Computed values

[DFT-r2SCAN] glassy Si0.58Mg0.22Ta0.2O1.298N0.388 (remark: a learned potential made the glass): formation energy = -2.434 eV/atom